First-principles data

Calculations on CuMnSe2 (P-42m, #111) with r2SCAN yield an E_form of -0.5 eV/atom.
With r2SCAN, we obtain for AlCoFeNb (F-43m, #216) an E_form of -0.3 eV/atom.
With r²SCAN+rVV10, we obtain for ordered Ra2CuO2I0.5Br0.5 (P2/m, #10) an E_form of -2.1 eV/atom.
Calculations on MgSe4Tl2 (R-3m, #166) with r2SCAN (remark: doubtful: it includes the strain energy of another functional's geometry) yield an E_form of -0.6 eV/atom.
Calculations on ordered Cs0.5K0.5VN2 (F-43m, #216) with PBEsol (remark: doubtful: two programs disagree under PBEsol) yield an E_form of -0.8 eV/atom.
With r2SCAN, we obtain for O5Ti2Tl2 (C2/m, #12) an E_form of -2.5 eV/atom.
With PBEsol, we obtain for ordered ZrSnS3.5Se0.5 (Cm, #8) an E_form of -0.9 eV/atom.
Calculations on GeN4Zr2 (Pnma, #62) with r2SCAN yield an E_form of -1.0 eV/atom.
With r2SCAN, we obtain for MgNiIr2 (Cm) an E_form of -0.1 eV/atom.
With r²SCAN+rVV10, we obtain for BaMg5Sb4 (P-3m1, #164) an E_form of -0.7 eV/atom.
Calculations on Ir6RhW5 (Immm, #71) with r2SCAN yield an E_form of -0.3 eV/atom.
Calculations on gamma′-Fe4N (Pm-3m) with vdW-DF2 yield an E_form of 0.0 eV/atom. In experiments on it, the formation enthalpy is -11.09 kJ/mol (298 K).
Calculations on Br3TlZn (P1, #1) with r²SCAN+rVV10 yield an E_form of -1.0 eV/atom.
With mBEEF, we obtain for Nb6Pd3PtTa6 (R3, #146) (remark: doubtful: it includes the strain energy of another functional's geometry) an E_form of -0.3 eV/atom.
Calculations on NiW (P2_1/m, #11) with r2SCAN yield an E_form of 0.1 eV/atom.
Calculations on F11Sr3Ta (Cmce, #64) with r²SCAN+rVV10 yield an E_form of -4.0 eV/atom.